rigid-ion Morse (force field) gives barium zinc oxide (Cmcm, orthorhombic) a unit cell volume (16 atoms) of 247.8 Å³.
r2SCAN+rVV10 gives SnMgLi2Te4 (I-42m, tetragonal) a unit cell volume of 514.9 Å³ and a number of formula units Z of 2.
PBEsol predicts that SrCaHg4Bi4 (P2/m) has a unit cell volume of 276.4 Å³ and a number of atoms in the cell of 10.
GFN1-xTB (tight binding) predicts that Ga3InO6 (Cm, monoclinic) has a unit cell volume of 237.1 Å³, a number of atoms in the cell of 20 and a volume per atom of 11.85 Å³.
r2SCAN predicts that Ni2Mn2AsP (P-4m2, tetragonal) has a unit cell volume of 84.36 Å³, a number of formula units Z of 1 and a volume per atom of 14.06 Å³.
r2SCAN gives TiCaSrO4 (P4/nmm, tetragonal) a unit cell volume (Z = 2) of 181.7 Å³.
r2SCAN gives CaZnTi2O6 (P42mc) a unit cell volume of 420.4 Å³ and a number of atoms in the cell of 40.
PET-OMat-S (machine-learned potential) gives CrYAsS (P4/nmm, tetragonal) (remark: doubtful: it relaxed to a cell whose proportions differ from the given one's by over 8%) a unit cell volume of 167.9 Å³ and a number of atoms in the cell of 8.
r2SCAN gives GaPd2CeSi (P4/nmm, tetragonal) a unit cell volume of 184.4 Å³ and a number of atoms in the cell of 10.
r2SCAN gives Ti24CdBa15O64 (Cm, monoclinic) a unit cell volume (Z = 2) of 2985 Å³.
PBEsol predicts that RuPd4PtSi3 (Pm, monoclinic) has a unit cell volume (9 atoms) of 126.7 Å³.
r2SCAN predicts that CoTaSi2 (Pnma, orthorhombic) has a unit cell volume (Z = 12) of 618.7 Å³.